| formula | space group | method | remark | result |
|---|---|---|---|---|
| Mn2AlGe | I4mm | r2SCAN+rVV10 | doubtful: the cells may be in different spin or electronic states, so their differences needn't come from the stated change | unit-cell volume 105.7 Å³; number of formula units Z 2 |
| α-NiS | P63/mmc | OFR2 | - | unit-cell volume (Z = 2) 52.04 Å³ |
| MnNiSi (manganese nickel silicide) | Pnma, No. 62 | PBE | - | unit-cell volume 143.6 Å³; number of formula units Z 4; volume per atom 11.97 Å³ |
| pyrite-type nickel disulfide | Pa$\bar{3}$, No. 205 | PET-OMAD-S (machine-learned potential) | - | unit-cell volume (Z = 4) 168.2 Å³ |
| CdGaBiSe (cadmium gallium bismuth selenide) | R3m, No. 160 | PBEsol | - | unit-cell volume (hexagonal axes) 358.7 Å³; number of atoms in the cell 12 |
| Nb$_2$Zr$_2$N$_3$ (niobium zirconium nitride) | I4/mmm, No. 139 | AM05 | - | unit-cell volume (14 atoms) 176.2 Å³ |
| ordered Mg$_{0.75}$Zn$_{0.25}$O | Pm, No. 6 | PBEsol | - | unit-cell volume 94.84 Å³; number of atoms in the cell 8; volume per atom 11.85 Å³ |
| CaYCuSe3 | Cmcm | PBEsol | - | unit-cell volume 535.8 Å³; number of formula units Z 4 |
| indium monotelluride (InTe) | C2/m, No. 12 | PBE+D3(BJ) | - | unit-cell volume (Z = 4) 241.9 Å³ |
| Zn$_5$Te$_4$S | P3m1, No. 156 | r2SCAN+rVV10 | - | unit-cell volume 526.6 Å³; number of formula units Z 2 |
| Ta3NbRu4 | I4/mmm | optPBE-vdW | - | unit-cell volume 257.4 Å³; number of formula units Z 2; volume per atom 16.09 Å³ |
| Ca$_2$CI | P2/m, No. 10 | r2SCAN+rVV10 | - | unit-cell volume 214.5 Å³; number of formula units Z 2 |
| KCs$_2$SbF$_6$ | I4/m, No. 87 | rev-vdW-DF2 | - | unit-cell volume (20 atoms) 428.8 Å³ |
| vanadium(V) oxide (V$_2$O$_5$) | C2/m, No. 12 | r2SCAN+rVV10 | - | unit-cell volume (Z = 4) 348.9 Å³ |
| CdCu$_2$SiTeSe$_3$ | Cm, No. 8 | r²SCAN | - | unit-cell volume (Z = 2) 379.7 Å³ |
| Cd$_4$GeSiO$_8$ | I$\bar{4}$, No. 82 | PBEsol | - | unit-cell volume (28 atoms) 391.4 Å³; volume per atom 13.98 Å³ |